Simulation summary

Formula & Symmetry & Theory & Result \\
\hline
Cu3Ga2 & R-3m & PBEsol & unit cell volume (hexagonal axes) 192.5 Å³; number of atoms in the cell 15 \\
C$_{13}$H$_{16}$ClN$_{3}$O$_{2}$S & P$\bar{1}$ & r2SCAN+rVV10 & unit cell volume (72 atoms) 689.8 Å³ \\
KMgSb & P63/mmc & r²SCAN & unit cell volume 208.2 Å³; number of atoms in the cell 6; volume per atom 34.70 Å³ \\
spherocobaltite (CoCO$_{3}$) & - & rev-vdW-DF2 & unit cell volume (hexagonal axes) 277.8 Å³; number of atoms in the cell 30; volume per atom 9.260 Å³ \\
Y$_{3}$Au$_{2}$Ga & P4/mmm & r²SCAN & unit cell volume 137.9 Å³; number of atoms in the cell 6 \\
Ti$_{2}$CuAl$_{3}$ & Cm & SevenNet-0 (machine-learned potential) & unit cell volume (Z = 2) 183.4 Å³; volume per atom 15.29 Å³ \\
Ca$_{2}$Tl$_{9}$N & P$\bar{3}$m1 & r2SCAN+rVV10 & unit cell volume (12 atoms) 320.3 Å³; volume per atom 26.69 Å³ \\
CeHO & R$\bar{3}$m & r²SCAN & unit cell volume (hexagonal axes) 268.6 Å³; number of atoms in the cell 18 \\
SrNiPdInSi & Pma2 & MACE-MPA-0 (machine-learned potential) & unit cell volume 397.4 Å³; number of atoms in the cell 20 \\
AlGa$_{3}$O$_{6}$ & R3 & SevenNet-0 (machine-learned potential) & unit cell volume (hexagonal axes) 291.9 Å³; number of formula units Z 3; volume per atom 9.732 Å³ \\
Ti$_{3}$Ge$_{2}$N$_{6}$ & R$\bar{3}$m & r²SCAN & unit cell volume (hexagonal axes) 354.1 Å³; number of atoms in the cell 33 \\
Nd$_{4}$InSbS$_{9}$ & P4$_{3}$2$_{1}$2 & HSE06 & unit cell volume (Z = 8) 2909 Å³; volume per atom 24.24 Å³ \\